First-principles data

r²SCAN run on Co2MnIn (P4/mmm) finished: field gradient Vzz (Co) = 1.80 ×10²¹ V/m², field gradient's asymmetry (Co) = 0.00, quadrupole coupling size (Co) = 18.2 MHz, highest NQR line (Co) = 3.91 MHz, field gradient Vzz (Mn) = 1.43 ×10²¹ V/m², field gradient's asymmetry (Mn) = 0.00
r²SCAN run on ZrPd8 (I4/mmm) finished: field gradient Vzz (Zr) = -0.43 ×10²¹ V/m², field gradient's asymmetry (Zr) = 0.00, quadrupole coupling size (Zr) = 1.82 MHz, highest NQR line (Zr) = 0.546 MHz
r²SCAN run on LaIrGa2 (P21/m) finished: field gradient Vzz (La) = 11.5 ×10²¹ V/m², field gradient's asymmetry (La) = 0.74, quadrupole coupling size (La) = 57.1 MHz, highest NQR line (La) = 11.5 MHz, field gradient Vzz (Ga) = 6.39 ×10²¹ V/m², field gradient's asymmetry (Ga) = 0.33
r²SCAN run on Ra2ScAmO6 (Fm-3m) finished: field gradient Vzz (O) = 3.48 ×10²¹ V/m², field gradient's asymmetry (O) = 0.00, quadrupole coupling size (O) = 2.15 MHz, highest NQR line (O) = 0.646 MHz
r²SCAN run on Sr3Sc2Ge3O12 (Ia-3d) finished: field gradient Vzz (O) = 9.79 ×10²¹ V/m², field gradient's asymmetry (O) = 0.16, quadrupole coupling size (O) = 6.06 MHz, highest NQR line (O) = 1.81 MHz
r²SCAN run on La2CoCu3As4 (P-4m2) finished: field gradient Vzz (La) = -1.51 ×10²¹ V/m², field gradient's asymmetry (La) = 0.57, quadrupole coupling size (La) = 7.50 MHz, highest NQR line (La) = 1.55 MHz, field gradient Vzz (Co) = -11.6 ×10²¹ V/m², field gradient's asymmetry (Co) = 0.09
r²SCAN run on KZn2(HPO4)(PO4) (P-1) finished: field gradient Vzz (K) = -1.53 ×10²¹ V/m², field gradient's asymmetry (K) = 0.64, quadrupole coupling size (K) = 2.22 MHz, highest NQR line (K) = 1.19 MHz, field gradient Vzz (H) = 2.67 ×10²¹ V/m², field gradient's asymmetry (H) = 0.13
r²SCAN run on SrHg4F10 (I4/m) finished: field gradient Vzz (Sr) = 0.036 ×10²¹ V/m², field gradient's asymmetry (Sr) = 0.00, quadrupole coupling size (Sr) = 0.267 MHz, highest NQR line (Sr) = 0.045 MHz
r²SCAN run on Hf2CuGe (P21/m) finished: field gradient Vzz (Cu) = 1.50 ×10²¹ V/m², field gradient's asymmetry (Cu) = 0.88, quadrupole coupling size (Cu) = 7.95 MHz, highest NQR line (Cu) = 4.46 MHz, field gradient Vzz (Ge) = -0.78 ×10²¹ V/m², field gradient's asymmetry (Ge) = 0.94
r²SCAN+rVV10 run on RbAgLaBr5 (C2/c) finished: field gradient Vzz (La) = -5.47 ×10²¹ V/m², field gradient's asymmetry (La) = 0.80, quadrupole coupling size (La) = 27.2 MHz, highest NQR line (La) = 5.43 MHz
r²SCAN run on Ti3Co2In (P4/mmm) finished: field gradient Vzz (Co) = -0.31 ×10²¹ V/m², field gradient's asymmetry (Co) = 0.00, quadrupole coupling size (Co) = 3.17 MHz, highest NQR line (Co) = 0.679 MHz, field gradient Vzz (In) = -9.13 ×10²¹ V/m², field gradient's asymmetry (In) = 0.00
r²SCAN run on Hf2FeGa (P4/mmm) finished: field gradient Vzz (Hf) = 2.00 ×10²¹ V/m², field gradient's asymmetry (Hf) = 0.00, quadrupole coupling size (Hf) = 163 MHz, highest NQR line (Hf) = 35.0 MHz, field gradient Vzz (Fe) = 1.42 ×10²¹ V/m², field gradient's asymmetry (Fe) = 0.00
r²SCAN+rVV10 run on La6Sb5S (C2/m) finished: field gradient Vzz (S) = 0.16 ×10²¹ V/m², field gradient's asymmetry (S) = 0.30, quadrupole coupling size (S) = 0.261 MHz, highest NQR line (S) = 0.133 MHz
r²SCAN+rVV10 run on Rb2(SH)Br (P21/m) finished: field gradient Vzz (H) = 2.29 ×10²¹ V/m², field gradient's asymmetry (H) = 0.01, quadrupole coupling size (H) = 0.158 MHz, highest NQR line (H) = 0.119 MHz, field gradient Vzz (S) = 20.1 ×10²¹ V/m², field gradient's asymmetry (S) = 0.02
r²SCAN run on Sr2RuZn6 (P-3m1) finished: field gradient Vzz (Sr) = 2.80 ×10²¹ V/m², field gradient's asymmetry (Sr) = 0.00, quadrupole coupling size (Sr) = 20.7 MHz, highest NQR line (Sr) = 3.44 MHz, field gradient Vzz (Ru) = 0.57 ×10²¹ V/m², field gradient's asymmetry (Ru) = 0.00
r²SCAN run on LaRh5Sb2 (Immm) finished: field gradient Vzz (La) = 6.95 ×10²¹ V/m², field gradient's asymmetry (La) = 0.68, quadrupole coupling size (La) = 34.6 MHz, highest NQR line (La) = 7.06 MHz, field gradient Vzz (Sb) = 12.1 ×10²¹ V/m², field gradient's asymmetry (Sb) = 0.27
r²SCAN run on MnCo4Ga5 (P4/mmm) finished: field gradient Vzz (Mn) = 2.81 ×10²¹ V/m², field gradient's asymmetry (Mn) = 0.00, quadrupole coupling size (Mn) = 22.4 MHz, highest NQR line (Mn) = 6.72 MHz
r²SCAN+U run on FrPu2Cl6 (C2/m) finished: field gradient Vzz (Fr) = -4.09 ×10²¹ V/m², field gradient's asymmetry (Fr) = 0.96
r²SCAN+rVV10 run on Rb2MgU2S6 (C2/m) finished: field gradient Vzz (Rb) = -6.20 ×10²¹ V/m², field gradient's asymmetry (Rb) = 0.09, quadrupole coupling size (Rb) = 20.0 MHz, highest NQR line (Rb) = 10.0 MHz, field gradient Vzz (Mg) = -0.46 ×10²¹ V/m², field gradient's asymmetry (Mg) = 0.48
r²SCAN run on LiAgSiF6 (P-31c) finished: field gradient Vzz (Li) = 0.021 ×10²¹ V/m², field gradient's asymmetry (Li) = 0.00, quadrupole coupling size (Li) = 0.020 MHz, highest NQR line (Li) = 0.010 MHz, field gradient Vzz (Ag) = -3.19 ×10²¹ V/m², field gradient's asymmetry (Ag) = 0.00
r²SCAN run on MgAg4Ga2 (Fddd) finished: field gradient Vzz (Mg) = 0.70 ×10²¹ V/m², field gradient's asymmetry (Mg) = 0.15, quadrupole coupling size (Mg) = 3.39 MHz, highest NQR line (Mg) = 1.01 MHz, field gradient Vzz (Ag) = 3.92 ×10²¹ V/m², field gradient's asymmetry (Ag) = 0.79
r²SCAN+rVV10 run on Ba3ScBi3 (P21/c) finished: field gradient Vzz (Sc) = 2.31 ×10²¹ V/m², field gradient's asymmetry (Sc) = 0.20, quadrupole coupling size (Sc) = 12.3 MHz, highest NQR line (Sc) = 2.62 MHz
r²SCAN run on HfAuZn2 (Cmcm) finished: field gradient Vzz (Hf) = -24.7 ×10²¹ V/m², quadrupole coupling size (Hf) = 2016 MHz, highest NQR line (Hf) = 427 MHz
r²SCAN+U run on AgCdMnCl6 (P-31c) finished: field gradient Vzz (Ag) = -1.39 ×10²¹ V/m², field gradient's asymmetry (Ag) = 0.00, field gradient Vzz (Cd) = 1.81 ×10²¹ V/m², field gradient's asymmetry (Cd) = 0.00, field gradient Vzz (Mn) = -0.14 ×10²¹ V/m², field gradient's asymmetry (Mn) = 0.00